First-principles data

| formula | symmetry | case | functional | remark | result |
|---|---|---|---|---|---|
| BiNSr$_{4}$Te | I4mm | 600 K | r2SCAN+rVV10 | - | frequency below which heat is carried in 100 nm grains (50%) 47 cm-1; frequency below which heat is carried in 100 nm grains (90%) 348 cm-1 |
| C$_{2}$PbTi$_{3}$ | P6$_{3}$/mmc | - | r2SCAN | - | energy of formation -0.81 eV per atom |
| BiClO$_{3}$Se | P2$_{1}$2$_{1}$2$_{1}$ | valence-band holes | HSE06+SOC | The holes are so heavy that they may hop rather than move in bands, which the calculation assumes | Seebeck coefficient at 900 K (doping 1e+18 per cm³) 815 μV/K; Seebeck coefficient at 900 K (doping 1e+19 per cm³) 617 μV/K; Seebeck coefficient at 900 K (doping 1e+20 per cm³) 418 μV/K; Seebeck coefficient at 900 K (doping 1e+21 per cm³) 221 μV/K |
| AuPtY$_{2}$ | Amm2 | - | BEEF-vdW | - | energy of formation -1.05 eV per atom |
| SnSrZn | P6$_{3}$/mmc | - | PET-OMat-S (machine-learned potential) | - | volume 28.5 Å³ per atom |
| GaSbTe$_{3}$ | P2$_{1}$/m | - | rVV10 | - | energy of formation -0.12 eV per atom |
| non-crystalline Si$_{27}$C$_{57}$H$_{16}$ (2.452 g/cm3) | - | - | r2SCAN+rVV10 | a learned potential made the glass; this method failed its lab check; its conductivities tend to be low | Allen-Feldman thermal conductivity (600 K) 1.21 W/(m K) |
| AgCrF$_{4}$ | P2$_{1}$/c | - | r2SCAN | - | net moment 0.00 μB per atom |